Calculated properties

Within r2SCAN+rVV10, Er₂SeS₂(011) (space group #71) is found to have a surface energy per unit area of 0.58 J/m².

Sc₆CuIn₃ (space group #11) was studied in r2SCAN meta-GGA, where its largest on-site spin moment (sphere-integrated) equals 0.44 Bohr magnetons.

Within r2SCAN meta-GGA, a slab cut parallel to the (110) plane of SrCaMgP₂ (thickness ≈ 8 Å, indices referred to the ordered cell, Ba substituted for the outermost Ca) is found to have a calculated smallest direct gap of 0.952 eV.

TiFeRuIr (space group #216) was studied in r2SCAN meta-GGA, where its L* equals 79, its color coordinate a* equals 3, its yellowness (b*) equals -5 and its chroma C* equals 6.

Within r2SCAN+rVV10, InSnTe₃ (space group #12) is found to have a bare Drude plasma energy of 2.76 eV, a minimum principal-axis bare plasma energy ħω_p,min of 1.52 eV, a lowest bulk plasmon energy of 14.94 eV, a solar absorptance of an opaque sample of 55 %, a visible light transmittance of a 10 nm film of 25 % and a hyperbolic bandwidth of 0.34 eV.

Within r2SCAN meta-GGA, EuPdPb2 (space group Cmcm) is found to have a 5d-projected local density of states at the Fermi level per eV per europium atom of 0.38, a 4f-projected local density of states at the Fermi level per eV per europium atom of 0.43, a 4d-projected local density of states at the Fermi level per eV per palladium atom of 0.17, a 6s-projected local density of states at the Fermi level per eV per lead atom of 0.050 and a 6p-projected local density of states at the Fermi level per eV per lead atom of 0.32.

BaMg₂Si₂ (space group #139) was studied in r2SCAN meta-GGA, where its elastic stiffness constant C11 equals 115 GPa, its elastic stiffness constant C12 equals 20.6 GPa, its elastic stiffness constant C13 equals 29.9 GPa, its elastic stiffness constant C33 equals 89.0 GPa, its elastic stiffness constant C44 equals 55.5 GPa and its elastic stiffness constant C66 equals 40.5 GPa.

Within optPBE-vdW, Ag₂ScInS₄ (space group #17) (remark: doubtful: it includes the strain energy of another functional's geometry) is found to have an E_form of -0.88 eV/atom.

Within r2SCAN meta-GGA, Y₄Co₂Sn₅ (space group #12) is found to have a magnetic moment per atom of 0.00 μ_B/atom.

the a-Ga₀.₆Si₀.₄O₁.₇/4H-SiC interface was studied in dielectric-dependent PBE0 (remark: a learned potential made the glass), where its calculated electronic band gap of the insulating layer equals 6.387 eV.

W₅RuIr₄ (space group #123) was studied in r2SCAN meta-GGA, where its elastic stiffness constant C11 equals 713 GPa, its elastic stiffness constant C12 equals 110 GPa, its elastic stiffness constant C13 equals 236 GPa, its elastic stiffness constant C33 equals 597 GPa, its elastic stiffness constant C44 equals 225 GPa and its elastic stiffness constant C66 equals 100 GPa.

Ca on the Si site (CaSi) in glassy silicon-nitrogen (42.9 at.% Si and 57.1 at.% N) was studied in HSE06 hybrid DFT (remark: this method failed its lab check in oxides; a learned potential made the glass), where its site-to-site spread (1σ) of the (-1/-2) transition level above the valence band maximum equals 0.63 eV.